Compound & Symmetry & Functional & Result \\
\hline
Ca3PBrCl2 & P4/mmm & r2SCAN & cell volume 190.2 Å³; number of formula units Z 1 \\
Ti$_2$SnS$_5$Te & P1 & LDA & cell volume 187.3 Å³; number of atoms in the cell 9 \\